First-principles data

| compound | symmetry | case | theory | isomer shift against a source in SmPd3 (Gd) [mm/s] | quadrupole coupling (Gd) [mm/s] | field gradient Vzz (Gd) [×10²¹ V/m²] | field gradient's asymmetry (Gd) |
|---|---|---|---|---|---|---|---|
| rhombohedral Na3GdBr3Cl3 | R3 | 155Gd Mössbauer spectroscopy | r²SCAN+rVV10 | 0.53 | 0.49 | 1.12 | 0.00 |